Computed values

Y4CON2(101) surface (I4/mmm, no. 139), terminated by half a layer of YO, with YN beneath; r²SCAN; γ_surf: 1.61 J m-2
SrPt4As6(001) surface (C2/c, no. 15); r²SCAN (remark: may be polar); γ_surf: 1.19 J m-2
Mo3Zn2N(001) surface (P4_132, no. 213), film 10.1 angstroms in thickness; SevenNet-0+D3(BJ) (machine-learned potential); γ_surf: 2.79 J m-2
NaFe4Pt2 (P42/mnm), (210) surface; r²SCAN; γ_surf: 1.40 J m-2
AgCoF4(010) surface (Cmmm, no. 65), film 7.2 angstroms in thickness; MACE-MPA-0 (machine-learned potential) (remark: not the ground state); γ_surf: 0.06 J m-2
SrCuMnTe3 (P21/m), (010) surface, 4.1 Å film; r2SCAN+rVV10 (remark: doubtful: it includes the strain energy of another functional's geometry); γ_surf: 0.38 J m-2
ordered AlAs0.5Sb0.5(010) surface (R-3m, no. 166), film 9.5 angstroms in thickness; PET-OMat-S (machine-learned potential); γ_surf: 0.56 J m-2
HfZr (P-6m2), (11-21) surface; r²SCAN; γ_surf: 2.12 J m-2
BSCl(11-20) surface (P3m1, no. 156); r2SCAN+rVV10; γ_surf: 0.06 J m-2
BeInGaSnAs4 (I-4), (121) surface; r²SCAN; γ_surf: 0.78 J m-2
B2 RhGa(100) surface (Pm-3m, no. 221); r²SCAN; γ_surf: 1.52 J m-2
TaNi4P2(001) surface (P4_2/mnm, no. 136), film 5.2 angstroms in thickness; GGA-PBEsol; γ_surf: 2.30 J m-2
MgBe7Cd8Sn16P32(121) surface (P-4, no. 81); r²SCAN (remark: perhaps lowered by a distortion); γ_surf: 0.86 J m-2
BaCuN(11-1) surface (C2/c, no. 15); r²SCAN; γ_surf: 0.82 J m-2
YMg4Zr3(310) surface (Im-3m, no. 229); r²SCAN; γ_surf: 1.27 J m-2
BiGaO3(100) surface (Pnma, no. 62), film 8.4 angstroms in thickness; HSE; γ_surf: 0.67 J m-2